First-principles data

triclinic C₁₃H₁₃ClN₂O (P1̄, #2) by r2SCAN+rVV10 => energy above the convex hull 134 meV atom⁻¹, cohesive energy per atom 5.02 eV per atom, density 1.46 g/cm³
rhombohedral Sc₄Rh₂PtIn intermetallic (R3̄m, #166) by r2SCAN => imaginary part of the dielectric constant due to interband transitions at 0.5 eV 88, imaginary part of the dielectric constant due to interband transitions at 0.75 eV 45, imaginary part of the dielectric constant due to interband transitions at 1 eV 22, imaginary part of the dielectric constant due to interband transitions at 1.25 eV 13, imaginary part of the dielectric constant due to interband transitions at 1.5 eV 8.8, imaginary part of the dielectric constant due to interband transitions at 2 eV 6.5
cubic vanadium palladium antimonide V₆PdSb (Pm3̄, #200) by r2SCAN => DOS at the Fermi level (SOC included) 1.13 per eV per atom
AuPt/hafnium silicate interface by r2SCAN (remark: a learned potential made the glass; this method failed a lab check: effective work function on HfO₂) => effective work function (EWF) 5.34 eV
CsIrWO6 (Imma) by HSE06 => calculated bandgap 1.0 eV
orthorhombic LaAuAl intermetallic (Imm2, #44) by r2SCAN => La 5d electron count per atom (filled states) 2.2, E_F-referenced center of mass of the occupied La 5d partial DOS -2.45 eV, La 4f electron count per atom (filled states) 0.2, E_F-referenced center of mass of the occupied La 4f partial DOS -1.81 eV, Au 5d electron count per atom (filled states) 9.5, E_F-referenced center of mass of the occupied Au 5d partial DOS -5.04 eV
tetragonal AlInP₂(100) [zincblende (110)] deposited on tetragonal zinc tin arsenide (110) by r2SCAN+rVV10 with dielectric-dependent hybrid r2SCAN band edges (remark: not checked against measurements) => valence band offset ΔE_v (positive if lower in the substrate) -0.92 eV, conduction band offset ΔE_c (positive if lower in the substrate) 0.83 eV
orthorhombic LaY₂Co intermetallic (Pnma, #62) by r2SCAN => equilibrium crystal shape (ECS) flatness 1.004, Wulff area fraction of the main facet family 21 %, ⟨γ⟩_Wulff 0.97 J m⁻², nanoparticle formation energy (size 5 nm) 0.161 eV per atom, sphericity (Wulff construction) 0.96
monoclinic barium hafnium phosphide Ba₃HfP₃ (P2₁/c, #14) by r2SCAN+rVV10 => resistivity–mean free path product along the worst axis 384 ×10⁻¹⁶ Ω m²
tetragonal Nb₂MoCo intermetallic (P4/mmm, #123), uniaxially strained by +2.4% along [001] by PBEsol+DMFT => max. long-lived d moment (PM state) 0.672 μB, largest instantaneous d-shell magnetic moment 1.739 μB, effective mass enhancement 1.654
orthorhombic calcium yttrium silicide CaYSi₂ (Amm2, #38) by r2SCAN (remark: metallic, and in good metals electrons carry most of the heat) => Wiedemann–Franz estimate of κ_e at T = 300 K 19 W/mK, Pugh ratio (K/G) 1.35, v_l 6.57 km s⁻¹, transverse speed of sound 4.01 km s⁻¹, Debye velocity 4.43 km s⁻¹, T_D 467 K, glass limit of κ_lat 1.0 W/mK
orthorhombic Pb₃CdSeTe₃ (Amm2, #38) by HSE06 => calculated direct band gap 1.079 eV
Sc3Cu2 (P4/mbm) by r2SCAN => plasma energy 2.53 eV, RMS Fermi velocity 2.27 ×10⁵ m/s, figure of merit ρ_0λ 19.3 ×10⁻¹⁶ Ω m², lowest free-carrier plasma energy 2.22 eV, largest principal value of ω_p 3.05 eV, ρ_0λ along the best axis 14.5 ×10⁻¹⁶ Ω m²
hexagonal barium metasilicate (BaSiO₃) (P6₃/mmc, #194), temperature: 300, mass of: Si, mass: 58.7 by Boltzmann equation in r2SCAN, with Si's mass set to 58.7 => average lattice thermal conductivity at 300 K (BTE, r2SCAN) with the atomic mass of one element changed 14.57 W/mK, lattice thermal conductivity along the most conductive direction at 300 K (BTE, r2SCAN, atomic mass of one element changed) 36.30 W/mK, lattice thermal conductivity along the least conductive direction at 300 K (BTE, r2SCAN, one element's atomic mass modified) 3.70 W/mK, ratio of maximum to minimum directional lattice thermal conductivity at 300 K from the Boltzmann transport equation with r2SCAN and an altered atomic mass for one element 9.81, r2SCAN BTE isotope-pure κ_ph at T = 300 K, averaged over directions, with one element assigned a different mass 15.13 W/mK, mean fractional linewidth ⟨Γ/ω⟩ at T = 300 K from the phonon BTE (r2SCAN, one element assigned a different mass) 2.51 %
trigonal lithium cerium arsenide Li₂CeAs₂ (P3̄m1, #164) by r2SCAN => ΔH_f -1.1 eV per atom
orthorhombic calcium bismuth oxide Ca₆Bi₃O (Cmc2₁, #36) by r2SCAN+rVV10 => J_s 0.020 T, degree of spin polarisation at the Fermi energy 13 %
film of cubic YPd₃(100) on sodalite-type tetracalcium trialuminate (100) by r2SCAN+rVV10 => closest atomic contact across the interface 2.17 Å, interface dipole potential step ΔV 2.25 eV
tetragonal Pt₂Ag₃ intermetallic (I4/mmm, #139) by HSE06 => cell volume per atom 16 Å³ per atom
Li3B7O12 (P-1), holes by r2SCAN+SOC (remark: The holes are so heavy that they may hop rather than move in bands, which the calculation assumes) => peak relaxation-time-normalized power factor at 300 K 5.6 ×10¹⁰ W/(m K² s), peak relaxation-time-normalized power factor at 600 K 5.0 ×10¹⁰ W/(m K² s), peak relaxation-time-normalized power factor at 900 K 5.2 ×10¹⁰ W/(m K² s)
orthorhombic rubidium bismuth chromium oxide RbBiCr₂O₈ (Pnna, #52) by r2SCAN shifted to the HSE06 gap => photon energy hν at the 1 per micron onset of direct absorption 3.39 eV, calculated onset energy in excess of the band gap E_g 0.00 eV, photon energy hν at the 10 per micron onset of direct absorption 3.57 eV, optical absorption coefficient for vertical transitions at a wavelength of 589 nm 0.00 per μm, ideal solar conversion efficiency of a 0.5 micron thick PV cell without phonon-assisted absorption 1.7 %
tetragonal rubidium lithium zinc selenide RbLiZnSe₂ (I4̄m2, #119), Sb dopant on a Se site, 1 out of 18 by CAM-B3LYP => calculated largest spacing between adjacent energy levels near the Fermi level 4.048 eV, calculated energy gap between occupied and unoccupied states 4.048 eV, total spin magnetic moment of the cell 1 μB, maximum spin magnetic moment on a single atom 0.370 μB
hexagonal zinc telluride (ZnTe) (P6₄22, #181), (112̄0) surface plane, 9.2 Å thin film by HISS => VBM depth below vacuum 5.4 eV; vs measured: ZnTe (phase not stated): surface ionisation energy = 5.76 eV (photothreshold)
CaC2O4N4H6 (P21/c) by r2SCAN+SOC => r2SCAN+SOC band gap 5.30 eV
α-IrSn₄ (0001) surface, terminated by Sn over Ir by r2SCAN => workfunction 4.5 eV
D019 MoRh₃ (P6₃/mmc, #194) by r2SCAN => Mo root mean square displacement (1D RMSD) at 0 K 0.032 Å, Rh root mean square displacement (1D RMSD) at 0 K 0.032 Å
tetragonal molybdenum iron gallium nitride MoFe₂GaN (P4/mmm, #123) by r2SCAN => electronic DOS at the Fermi energy 0.44 per eV per atom
monoclinic BaTc(PO₄)₂ (C2/m, #12) by r2SCAN shifted to the HSE06 gap => long-wavelength refractive index 1.79, optical permittivity ε_opt 3.21, optical constant n at 589 nm 1.83, optical anisotropy Δn in the long-wavelength limit 0.014, birefringence (λ = 589 nm) 0.023, ν_d 28
tetragonal strontium platinum zinc antimonide Sr₂Pt₃ZnSb₄ (P4̄m2, #115) by MS1 => N(E) within ~0.2 eV of E_F 0.289 states/eV per atom
Li2LaBiTe4 (P2/m) by PET-MAD-S 1.6 (machine-learned potential) => lowest zone-centre optic mode frequency (negative when imaginary) -29.50 1/cm
orthorhombic ZrTaGa₂ intermetallic (Pnma, #62) by r2SCAN => colour parameter L* 76, a* 2, CIELAB b* 3, metric chroma C*_ab 4
Ca5Ga (P4/mmm) by r2SCAN (remark: metallic, and in good metals electrons carry most of the heat) => Wiedemann–Franz estimate of κ_e at T = 300 K 38 W/mK, Pugh ratio (K/G) 1.51, v_l 4.49 km s⁻¹, transverse speed of sound 2.67 km s⁻¹, Debye velocity 2.95 km s⁻¹, T_D 265 K, glass limit of κ_lat 0.50 W/mK
tetragonal lanthanum bismuth vanadium oxide LaBiV₂O₈ (I4̄m2, #119) by r2SCAN+SOC => VB spin splitting 23 meV, CB spin splitting 58 meV